{"compound": "LaVI₅O₁₆", "space_group": "P2₁/c, no. 14", "method": "PBE0", "calculated direct band gap [eV]": 4.55}
{"compound": "Cs₂CaCl₄", "space_group": "Pbam, no. 55", "method": "hybrid DFT (HSE06)", "calculated direct band gap [eV]": 6.18}
{"compound": "K₂GeOS₂", "space_group": "C2/m, no. 12", "method": "hybrid DFT (HSE06)", "calculated direct band gap [eV]": 4.19, "calculated fundamental gap including spin–orbit effects [eV]": 4.08}
{"compound": "CuGaGeSiAs₄", "space_group": "I4̄, no. 82", "method": "hybrid DFT (HSE06)", "calculated direct band gap [eV]": 1.11}